Computed values

## PtV2Te3 (space group R-3m)
r²SCAN+rVV10 results
remark: the magnetic order is undecided
magnetic moment: 0.00 μB per formula unit

## cubic Heusler LuPt2In
DFT-r2SCAN results
magnetic moment: 0.00 μB per formula unit

## Sr2HCl2F (space group P4/nmm)
DFT-r2SCAN results
magnetic moment: 0.00 μB per formula unit

## Ca2Au2Pb (space group P4/mbm)
DFT-PBE results
magnetic moment: 0.00 μB per formula unit

## Fe8Pt2NiPd (space group C2/m)
mBEEF results
remark: another spin order may be lower
magnetic moment: 24.98 μB per formula unit

## Sc2Co (space group I4/mcm)
DFT-PBEsol results
magnetic moment: 0.00 μB per formula unit

## Li2AgF4 (space group C2/c)
DFT-r2SCAN results
magnetic moment: 0.00 μB per formula unit

## SnSeS (space group P2/m)
r²SCAN+rVV10 results
magnetic moment: 0.00 μB per formula unit

## VSb3Se8 (space group R-3m)
vdW-DF2 results
magnetic moment: 1.09 μB per formula unit

## SrRh4Si3 (space group P4/mmm)
DFT-r2SCAN results
magnetic moment: 0.00 μB per formula unit

## VPt2Se4Te2 (space group C2/m)
DFT (LDA) results
remark: another spin order may be lower
magnetic moment: 1.49 μB per formula unit

## LuYO2Cl2 (space group P4mm)
DFT-r2SCAN results
magnetic moment: 0.00 μB per formula unit

## Fe4Co3Si (space group Im-3m)
DFT-r2SCAN results
magnetic moment: 16.27 μB per formula unit

## Sr4Ti2MnO10 (space group I4/mmm)
DFT-r2SCAN results
remark: another spin order may be lower
magnetic moment: 3.1 μB per formula unit

## Pb2CuF6 (space group Cmce)
DFT-r2SCAN results
magnetic moment: 1.00 μB per formula unit

## KRh3Pb2 (space group P6/mmm)
DFT-r2SCAN results
magnetic moment: 0.00 μB per formula unit